{"formula": "tetragonal Ag4As3Ba2Sb", "sg": "P-4m2, No. 115", "xc": "r2SCAN", "DOS at EF [per eV per atom]": 0.31}
{"formula": "orthorhombic Eu3GdO16V4", "sg": "C222, No. 21", "xc": "r2SCAN", "shortest V–O bond length [Å]": 1.71, "shortest Gd–O bond length [Å]": 2.35, "shortest Eu–O bond length [Å]": 2.36}
{"formula": "monoclinic CoK2O12P4", "sg": "Cc, No. 9", "xc": "r2SCAN+U", "Ps [μC/cm²]": 2.7, "upper limit of the energy barrier to polarisation reversal [meV per atom]": 13.3}
{"formula": "tetragonal Be2Hf2Tl", "sg": "P4/mbm, No. 127", "case": "(1 1 0) facet", "xc": "r2SCAN", "E_surf [J m-2]": 2.06}
{"formula": "TiIr2In", "sg": "P4/mmm", "case": "neutral Ti-on-Ir antisite, 32-atom cell", "xc": "r2SCAN", "density of states N(E) averaged over approximately EF ± 0.4 eV [states/eV per atom]": 0.480}
{"formula": "rhombohedral CaF6MnNa2", "sg": "R3, No. 146", "xc": "r2SCAN+U", "Curie temperature (Tc) [K]": 0.66, "magnetic ordering temperature in the mean-field approximation [K]": 0.86, "Weiss temperature [K]": 0.86, "total magnon bandwidth W_mag [meV]": 0.13, "spin-wave stiffness [meV Å²]": 0.45, "A_exch [pJ/m]": 0.01}
{"formula": "monoclinic InLiO7P2", "sg": "P21, No. 4", "xc": "r2SCAN shifted to the HSE06 gap", "long-wavelength index of refraction": 1.59, "high-frequency dielectric constant": 2.54, "refractive index n (λ = 589 nm)": 1.61, "optical birefringence (λ → ∞)": 0.017, "optical birefringence at 589 nm": 0.018, "Abbe coefficient": 73}
{"formula": "monoclinic GeSc6Se5", "sg": "C2/m, No. 12", "xc": "r2SCAN", "average volume per atom [Å³/atom]": 20.6}